[PBE-D4] AlPO4 (framework type CAN) at T = 330 K and p = 1.7 bar, pure Xe: diffusion barrier height = 0.0997 RT, log10 of the Henry coefficient in mmol g⁻¹ bar⁻¹ = 2.14